{"compound": "pyrochlore La₂Ti₂O₇", "method": "PET-OMAD-S+D3(BJ) (machine-learned potential)", "volume of the unit cell [Å³]": 1109, "number of atoms in the cell": 88}